DFT results

Crystal; Space group; Method; Result
AlGa3N4; Pmm2, #25; r2SCAN meta-GGA; "conventional cell volume 89.37 Å³; number of formula units Z 1"
K2InBiI6; R3, #146; HSE06 hybrid DFT; unit cell volume (hexagonal axes, 30 atoms) 1447 Å³